Calculated properties

Q: What does DFT-PBE give for CdZnAlGa3O8 in Cm?
A: The volume of the conventional unit cell (28 atoms) is 310.7 Å³.

Q: What does hybrid DFT (HSE06) give for Mg4Sc4ZnNi in Cmmm?
A: The cell volume is 417.3 Å³ and the number of atoms in the cell is 20.

Q: What does SevenNet-l3i5 (machine-learned potential) give for LaFe4Al8 in I4/mmm?
A: The unit cell volume is 393.5 Å³ and the number of formula units Z is 2.

Q: What does hybrid DFT (HSE06) give for gold silicide (Au3Si) in P63/mmc?
A: The conventional cell volume is 136.9 Å³, the number of atoms in the cell is 8 and the volume per atom is 17.11 Å³.

Q: What does optB88-vdW give for palladium platinum germanide (PdPt7Ge2) in Cm?
A: The cell volume V is 334.4 Å³, the number of atoms in the cell is 20 and the volume per atom is 16.72 Å³.

Task: estimate the rSCAN result for CuAu-ordered Ga2AsP in P-4m2.
Answer: conventional cell volume 86.75 Å³ and number of atoms in the cell 4

Task: estimate the r²SCAN+rVV10 result for La5Zn3P3O5Br2 in P4/nmm.
Answer: conventional cell volume 687.6 Å³, number of formula units Z 2 and volume per atom 19.10 Å³

Task: estimate the DFT (r2SCAN) result for palladium hafnium oxide (Pd2HfO5) in P2/m.
Answer: conventional cell volume (80 atoms) 941.6 Å³ and volume per atom 11.77 Å³

Task: estimate the DFT (LDA) result for Pb2MgSnSe4 in P2/m.
Answer: volume of the conventional unit cell (8 atoms) 206.0 Å³

Q: What does hybrid DFT (HSE06) give for Ca2MgWO6 in P21/c?
A: The volume of the unit cell (Z = 2) is 231.4 Å³.

Task: estimate the MACE-MPA-0 (machine-learned potential) result for Nb2Au in P4/nmm.
Answer: unit-cell volume 107.9 Å³, number of atoms in the cell 6 and volume per atom 17.99 Å³

Q: What does BEEF-vdW give for Ca9Te2Se in C2/m?
A: The conventional cell volume is 949.9 Å³ and the number of formula units Z is 2.

Task: estimate the r²SCAN+rVV10 result for NdFeTe3 in P4/nmm.
Answer: unit cell volume 1155 Å³ and number of atoms in the cell 40

Q: What does r²SCAN+D4 give for COS in R3m?
A: The conventional cell volume (hexagonal axes, 9 atoms) is 189.3 Å³.

Q: What does MACE-MPA-0 (machine-learned potential) give for thulium thallium telluride (TmTlTe2) in R-3m (remark: not the ground state)?
A: The conventional cell volume (hexagonal axes, 12 atoms) is 416.0 Å³.

Task: estimate the hybrid DFT (HSE06) result for AlTiAsO6 in P312.
Answer: unit-cell volume 82.98 Å³ and number of atoms in the cell 9

Task: estimate the OFR2 result for chalcopyrite CdGeP2 in I-42d.
Answer: cell volume V (16 atoms) 356.5 Å³

Q: What does MACE-MPA-0 (machine-learned potential) give for magnesium nickel phosphide (Mg2Ni3P) in R-3m?
A: The unit-cell volume (hexagonal axes) is 231.7 Å³ and the number of formula units Z is 3.

Q: What does r²SCAN+rVV10 give for ordered Ga0.5Al0.5P in P-4m2?
A: The volume of the unit cell is 81.00 Å³, the number of atoms in the cell is 4 and the volume per atom is 20.25 Å³.

Task: estimate the SevenNet-0+D3(BJ) (machine-learned potential) result for calcium cadmium oxide (Ca2CdO3) in P-3m1.
Answer: unit cell volume (6 atoms) 81.52 Å³

Task: estimate the DFT-PBE result for Na2ZnSi in Cmcm.
Answer: conventional cell volume (16 atoms) 369.6 Å³ and volume per atom 23.10 Å³

Task: estimate the hybrid DFT (HSE06) result for Mn2Mo3O8 in P63mc.
Answer: cell volume V 296.7 Å³ and number of formula units Z 2

Q: What does DFT (r2SCAN) give for rubidium potassium gold selenide (RbKAu2Se2) in Amm2?
A: The unit cell volume is 379.0 Å³ and the number of formula units Z is 2.

Q: What does PET-MAD-S 1.6 (machine-learned potential) give for ordered Ga0.75Al0.25Sb in Amm2?
A: The unit cell volume (16 atoms) is 465.3 Å³.